{"formula": "trigonal Sn2NiAg", "sg": "P-3m1, No. 164", "xc": "DFT-r2SCAN", "lowest zone-center optical phonon frequency (negative if imaginary) [cm^-1]": 96.30}
{"formula": "ZrTiO4", "sg": "I-4m2", "xc": "DFT-PBEsol", "lowest zone-center optical phonon frequency (negative if imaginary) [cm^-1]": -135.0}